compound	symmetry	case	method	remark	result
Cu₈Ga	I4/mmm, No. 139	-	r2SCAN meta-GGA	-	Cu 3d partial density of states at the Fermi level per eV per Cu atom 0.11; Ga 4s partial density of states at the Fermi level per eV per Ga atom 0.10; Ga 4p partial density of states at the Fermi level per eV per Ga atom 0.51
Li₃TlTiS₄	P4̄3m, No. 215	Pb-for-Tl substitution (Pb_Tl), in the growth environment that most promotes this defect	r²SCAN+rVV10 with HSE06 band edges	further charges may be stable	defect formation enthalpy with the Fermi energy at midgap 0.39 eV
ζ-Nb₂O₅	-	-	r2SCAN meta-GGA	-	valence band edge slope dE_v/dT at 300 K with fixed lattice parameters 0.37 meV/K; shift of the valence band top due to zero-point vibrations in a fixed cell 296 meV; phonon-induced shift of the valence band top at T = 300 K in a fixed cell 360 meV
Ru₂IrGa₄	I4/mmm, No. 139	-	r2SCAN meta-GGA	-	number of electrons in occupied 4d states per Ru atom 7.6; mean energy of the filled ruthenium 4d states measured from the Fermi level -2.35 eV; number of electrons in occupied 5d states per Ir atom 8.1; mean energy of the filled iridium 5d states measured from the Fermi level -3.20 eV; number of electrons in occupied 4s states per Ga atom 1.0; mean energy of the filled gallium 4s states measured from the Fermi level -7.63 eV
strontium hydride chloride (001) on cadmium oxide (100)	-	-	r²SCAN+rVV10 with HSE06 band edges	-	valence band offset ΔE_v (positive if lower in CdO) -0.96 eV; conduction band offset ΔE_c (positive if lower in CdO) 3.20 eV
CaPdIn₄	Pmma, No. 51	-	r2SCAN meta-GGA	-	optical absorption per unit volume of a small spherical particle in water between 400 and 700 nm 11 μm²/μm³; optical absorption per unit volume of a small spherical particle in water between 700 and 1350 nm 2.9 μm²/μm³
Ba2NiSb2	C2/m	-	r²SCAN+rVV10	-	ω_p 1.92 eV; Fermi velocity v_F (rms) 2.73 ×10⁵ m/s; bulk resistivity × electron mean free path 41.2 ×10⁻¹⁶ Ω m²; lowest free-carrier plasma energy 0.78 eV; largest principal plasma frequency 2.94 eV; electrical resistivity times electron mean free path (ρ·λ) for transport along the best axis 21.0 ×10⁻¹⁶ Ω m²
SrRu₂Ge₂	I4/mmm, No. 139	-	r2SCAN meta-GGA	-	mass per unit volume 7.50 g/cm³; decomposition energy ΔE_d (compound minus competing phases) -101 meV/atom; crystal binding energy relative to isolated atoms 4.98 eV atom⁻¹; total DOS at the Fermi energy 0.36 per eV per atom